Calculated properties

Q: What does r2SCAN give for a neutral Sr vacancy (VSr) in strontium orthogermanate (Sr₂GeO₄) (I4/mmm, #139) (35-atom supercell)?
A: The net spin moment of the cell is 2 μB and the largest spin moment on one atom is 0.189 μB.

Task: estimate the PBEsol result for potassium at the rubidium position in tetragonal NiRb2Cl5 (#107) (1 out of 8).
Answer: net spin moment of the cell 4 μB and largest spin moment on one atom 0.649 μB

Q: What does PBEsol give for a neutral Ta vacancy (8-fold site) in MgTiTa2O8 (C2) (48-atom cell)?
A: The net spin moment of the cell is 5 μB and the largest spin moment on one atom is 0.547 μB.

Q: What does LDA give for Sb at the Se position (SbSe) (site 3 of 3) in a sheet of In₄Se₃S (1 out of 12)?
A: The net spin moment of the cell is 1 μB and the largest spin moment on one atom is 0.468 μB.

Task: estimate the PBEsol result for Sc at the Pb position (ScPb) in tetragonal lead titanium oxide (P4mm, #99) (1 out of 8) (remark: doubtful).
Answer: net spin moment of the cell 0.105 μB and largest spin moment on one atom 0.013 μB

Task: estimate the BEEF-vdW result for Ra at the Fr position (RaFr) in FrScSe₂ (P6₃/mmc, #194) (1 out of 8) (remark: doubtful).
Answer: net spin moment of the cell 0.330 μB and largest spin moment on one atom 0.032 μB

Q: What does HSE06 give for Sn at the Al position (SnAl) (site 2 of 2) in InAl₂N₃ (R3, #146) (1 out of 8) (remark: doubtful)?
A: The net spin moment of the cell is 0.500 μB and the largest spin moment on one atom is 0.110 μB.

Task: estimate the HSE06 result for Ga substituting for Zn in Sr3Cu2Zn2Sb4 (P-3m1) (1 in 6) (remark: doubtful).
Answer: net spin moment of the cell 0.499 μB and largest spin moment on one atom 0.047 μB

Task: estimate the LDA result for MoGe5N8 (Pm) (middle pair) (remark: doubtful: the moment doesn't fit the electron count, so bands are partly filled on this k-mesh).
Answer: net spin moment of the cell 1.393 μB and largest spin moment on one atom 1.233 μB

Q: What does r2SCAN give for a neutral O vacancy (Vac_O) (site 4 of 4) in Na₂SVO₄F₃ (P1̄, #2) (44-atom supercell)?
A: The net spin moment of the cell is 8 μB and the largest spin moment on one atom is 1.633 μB.

Q: What does vdW-DF2 give for N substituting for O (2-fold site) in alpha-NaVO3 (C2/c) (1 in 24)?
A: The net spin moment of the cell is 1 μB and the largest spin moment on one atom is 0.666 μB.

Task: estimate the r2SCAN result for P substituting for Ni in wolframite-type NiMoO4 (P2/c) (1 in 4) (remark: not the ground state; doubtful).
Answer: net spin moment of the cell 5 μB and largest spin moment on one atom 1.607 μB

Task: estimate the PBEsol result for Ge at the Bi position (GeBi) (site 1 of 2) in BiAs₂S₄ (P1, #1) (1 out of 4).
Answer: net spin moment of the cell 0.999 μB and largest spin moment on one atom 0.152 μB

Task: estimate the PBEsol result for a neutral F vacancy (VF) in CsAgPbF₆ (P312, #149) (27-atom supercell).
Answer: net spin moment of the cell 1 μB and largest spin moment on one atom 0.439 μB

Task: estimate the PBEsol result for Gd at the Ti position (GdTi) in Ruddlesden-Popper distrontium titanate (1 out of 5).
Answer: net spin moment of the cell 6 μB and largest spin moment on one atom 6.395 μB

Q: What does r2SCAN give for Ta at the Lu position (TaLu) in beta-lutetium disilicate (25% Ta doping)?
A: The net spin moment of the cell is 2 μB and the largest spin moment on one atom is 1.038 μB.

Task: estimate the LDA result for a neutral Se vacancy (VSe) (site 1 of 2) in Ba₃SSe₂ (C2/c, #15) (36-atom supercell) (remark: doubtful: a missing or small moment may come from starting with too little spin, or none).
Answer: net spin moment of the cell 0.000 μB and largest spin moment on one atom 0.000 μB

Task: estimate the r2SCAN result for neutral interstitial Cu (Cuᵢ) in KCuS (P6₃/mmc, #194) (24-atom supercell).
Answer: net spin moment of the cell 1 μB and largest spin moment on one atom 0.157 μB

Q: What does r²SCAN+D3(BJ)-ATM give for Li at the Mg position (LiMg) (site 3 of 3) in Mg₃ZnO₄ (C2/m, #12) (1 out of 12)?
A: The net spin moment of the cell is 1 μB and the largest spin moment on one atom is 0.208 μB.

Q: What does PBEsol give for O at the N position (ON) (site 1 of 3) in Mg₂TiSiN₄ (Pmn2₁, #31) (1 out of 16) (remark: doubtful: the moment doesn't fit the electron count, so bands are partly filled on this k-mesh)?
A: The net spin moment of the cell is 0.852 μB and the largest spin moment on one atom is 0.375 μB.

Task: estimate the AM05 result for a neutral Bi vacancy (VBi) (8-fold site) in Ba₅Bi₂O₂ (P4/mmm, #123) (36-atom supercell) (remark: doubtful: the moment doesn't fit the electron count, so bands are partly filled on this k-mesh).
Answer: net spin moment of the cell 0.661 μB and largest spin moment on one atom 0.006 μB

Task: estimate the rev-vdW-DF2 result for Sn at the Cu position (SnCu) in copper(II) metasilicate (CuSiO₃) (P2₁/m, #11) (1 out of 6) (remark: not the ground state).
Answer: net spin moment of the cell 3 μB and largest spin moment on one atom 0.482 μB

Task: estimate the r2SCAN result for a neutral O vacancy (VO) (site 6 of 6) in Mg₂CuTeO₆ (P1, #1) (30-atom supercell).
Answer: net spin moment of the cell 3 μB and largest spin moment on one atom 0.698 μB

Q: What does r2SCAN give for a neutral Sb vacancy (VSb) (site 1 of 4) in In₂Al₅Sb₇ (Imm2, #44) (28-atom supercell) (remark: doubtful)?
A: The net spin moment of the cell is 0.334 μB and the largest spin moment on one atom is 0.044 μB.

Task: estimate the PBEsol result for O at the F position (OF) (site 2 of 3) in SbAuF₆ (P1̄, #2) (1 out of 24).
Answer: net spin moment of the cell 1 μB and largest spin moment on one atom 0.272 μB

Q: What does r2SCAN give for Ti substituting for Mg in MgO (Fm-3m) (1 in 27)?
A: The net spin moment of the cell is 2 μB and the largest spin moment on one atom is 1.430 μB.

Task: estimate the r2SCAN result for a neutral O vacancy (Vac_O) (next to 3 V) in SrV₂O₅ (P2₁/m, #11) (32-atom supercell).
Answer: net spin moment of the cell 0.000 μB and largest spin moment on one atom 0.789 μB